Computed values

Compound & Symmetry & Functional & Result \\
\hline
SnAl2ZnN4 & I-42m, No. 121 & DFT (r2SCAN) & unit-cell volume (Z = 2) 189.4 Å³ \\
Pt3CoFe2 & Cmmm, No. 65 & EAM (force field) & conventional cell volume (Z = 4) 308.2 Å³; volume per atom 12.84 Å³ \\
tungsten tetrachloride & C2/m, No. 12 & BEEF-vdW & unit cell volume (20 atoms) 523.6 Å³ \\
CaFeO(AsO4) & P212121 & hybrid DFT (HSE06) & volume of the unit cell 407.4 Å³; number of formula units Z 4 \\
GaCuMg4 & I422, No. 97 & DFT (PBEsol) & volume of the conventional unit cell (12 atoms) 226.1 Å³; volume per atom 18.84 Å³ \\
GaZnMg & I4mm, No. 107 & DFT (r2SCAN) & volume of the conventional unit cell 106.2 Å³; number of formula units Z 2 \\
MoWSe6 & Amm2, No. 38 & vdW-DF-cx & unit-cell volume 382.9 Å³; number of formula units Z 2 \\
Al4NiSc2Si2 & I4/mmm, No. 139 & DFT (r2SCAN) & volume of the unit cell 296.2 Å³; number of formula units Z 2 \\
Al10WTi & P312, No. 149 & MACE-MPA-0 (machine-learned potential) & unit-cell volume 185.0 Å³; number of formula units Z 1 \\
Zn2SSe & F-43m, No. 216 & DFT (PBEsol) & unit cell volume 1331 Å³; number of formula units Z 16 \\
MoLaBaLiO6 & R3, No. 146 & DFT (r2SCAN) & cell volume V (hexagonal axes) 387.0 Å³; number of formula units Z 3 \\
gold(III) fluoride & R-3m, No. 166 & HSE12 & unit cell volume (hexagonal axes, Z = 3) 211.2 Å³ \\
HfPt2Al & Fm-3m & DFT (PBEsol) & conventional cell volume 261.3 Å³; number of formula units Z 4 \\
altaite (lead telluride) & - & DFT (LDA) & volume of the conventional unit cell 258.0 Å³; number of formula units Z 4 \\
Ga2IrLi & Fm-3m, No. 225 & DFT (PBEsol) & cell volume (Z = 4) 219.7 Å³ \\
VNbN2 & P3m1, No. 156 & DFT (PBE) & unit-cell volume 78.76 Å³; number of atoms in the cell 8 \\
SnCd4SiO8 & P2/m, No. 10 & PBE+D3 & cell volume V 170.1 Å³; number of atoms in the cell 14 \\
Y4IrTe3 & Cmmm & r2SCAN+rVV10 & unit-cell volume 452.2 Å³; number of formula units Z 2 \\
Hf4BN3 & P63/mmc & DFT (r2SCAN) & unit-cell volume (16 atoms) 197.6 Å³ \\
InNa & Pmmn, No. 59 & MACE-MPA-0 (machine-learned potential) & unit cell volume 112.1 Å³; number of formula units Z 2 \\
double perovskite barium magnesium tungstate & - & hybrid DFT (HSE06) & cell volume V (Z = 4) 531.5 Å³ \\
layered RhLiO2 & R-3m, No. 166 & DFT (PBEsol) & unit-cell volume (hexagonal axes) 112.1 Å³; number of atoms in the cell 12 \\
MoIn6O12 & R-3, No. 148 & r2SCAN+D3(BJ) & volume of the conventional unit cell (hexagonal axes, Z = 3) 695.2 Å³; volume per atom 12.20 Å³ \\
LuHfNbAl & Pmm2 & DFT (PBE) & unit cell volume 83.93 Å³; number of formula units Z 1 \\
CdCu3Cs2Se4 & P-4m2, No. 115 & DFT (r2SCAN) & unit-cell volume 257.6 Å³; number of formula units Z 1 \\
Sn2CeNa3Se6 & C2/m, No. 12 & r2SCAN+rVV10 & unit cell volume 617.3 Å³; number of atoms in the cell 24; volume per atom 25.72 Å³ \\
Bi3SbTe6 & R3m, No. 160 & DFT (LDA) & unit-cell volume (hexagonal axes, Z = 3) 981.1 Å³ \\
Hg7Se2Te5 & R3m, No. 160 & Stillinger-Weber (force field) & cell volume V (hexagonal axes) 1346 Å³; number of atoms in the cell 42 \\
TlAsP2S6 & P21, No. 4 & hybrid DFT (HSE06) & unit cell volume 544.4 Å³; number of formula units Z 2 \\
BaSi2S5 & Fd-3m & DFT (r2SCAN) & cell volume (Z = 16) 3256 Å³ \\
SnPbS2 & Amm2, No. 38 & r2SCAN+rVV10+SOC & cell volume V (Z = 2) 198.0 Å³; volume per atom 24.75 Å³ \\
RbCo2O4 & Pmmn & r2SCAN+U & cell volume 362.9 Å³; number of formula units Z 4; volume per atom 12.96 Å³ \\